Mg2VO3 in Immm | PBEsol+DMFT | highest long-lived on-site d-electron moment in the paramagnetic (PM) phase 2.908 μ_B | largest instantaneous d-shell magnetic moment 2.983 μ_B
Mo3PtSe8 in R-3 | PBEsol+DMFT | highest long-lived on-site d-electron moment in the paramagnetic (PM) phase 1.177 μ_B | largest instantaneous d-shell magnetic moment 2.061 μ_B
MnNi6Zn in P-6m2, neutral O interstitial, 24-atom cell | PBEsol+DMFT | highest long-lived on-site d-electron moment in the paramagnetic (PM) phase 3.425 μ_B | largest instantaneous d-shell magnetic moment 3.602 μ_B
WNbSi2P2 in P4mm | PBEsol+DMFT | highest long-lived on-site d-electron moment in the paramagnetic (PM) phase 0.000 μ_B | largest instantaneous d-shell magnetic moment 1.697 μ_B | quasiparticle mass enhancement 1.014
ZrVI₆ in P3̄1m, neutral I vacancy, 24-atom cell | PBEsol+DMFT (remark: not the ground state) | highest long-lived on-site d-electron moment in the paramagnetic (PM) phase 2.968 μ_B | largest instantaneous d-shell magnetic moment 3.094 μ_B
Ti₂Fe in I4/mmm, +0.5% biaxial strain in the (110) plane | PBEsol+DMFT | highest long-lived on-site d-electron moment in the paramagnetic (PM) phase 0.235 μ_B | largest instantaneous d-shell magnetic moment 1.677 μ_B | quasiparticle mass enhancement 1.260
HfTiNb₂Ge₂ in I4mm | PBEsol+DMFT | highest long-lived on-site d-electron moment in the paramagnetic (PM) phase 0.104 μ_B | largest instantaneous d-shell magnetic moment 1.710 μ_B | quasiparticle mass enhancement 1.099
La₂Ru₃Fe in R3̄m, substitutional Ca on the La site, 1 in 8 | PBEsol+DMFT | highest long-lived on-site d-electron moment in the paramagnetic (PM) phase 2.255 μ_B | largest instantaneous d-shell magnetic moment 2.606 μ_B
Ta₂VFe in P4/mmm, substitutional Zn on the Fe site, 1 in 8 | PBEsol+DMFT | highest long-lived on-site d-electron moment in the paramagnetic (PM) phase 0.412 μ_B | largest instantaneous d-shell magnetic moment 1.842 μ_B
ZrNiGe in Pnma, +1% uniaxial strain along [100] | PBEsol+DMFT | highest long-lived on-site d-electron moment in the paramagnetic (PM) phase 0.048 μ_B | largest instantaneous d-shell magnetic moment 1.014 μ_B | quasiparticle mass enhancement 1.170
Mn₄OsGe in Cmmm | PBEsol+DMFT | highest long-lived on-site d-electron moment in the paramagnetic (PM) phase 1.425 μ_B | largest instantaneous d-shell magnetic moment 2.438 μ_B | quasiparticle mass enhancement 2.377
NbIr₂ in C2/m | PBEsol+DMFT | highest long-lived on-site d-electron moment in the paramagnetic (PM) phase 0.069 μ_B | largest instantaneous d-shell magnetic moment 1.706 μ_B | quasiparticle mass enhancement 1.033